Simulation summary

L12 VPt3 by BEEF-vdW -> total magnetic moment per formula unit 1.26 μ_B